Simulation summary

crystal, symmetry, case, theory, strain-induced change in total energy [meV/atom], average of the two in-plane principal stresses (tension taken as positive) [GPa]
InGa4AsSb4, R3m, -0.5% biaxial strain in the (11-20) plane, PET-MAD-S 1.6 (machine-learned potential), 0.495, -0.539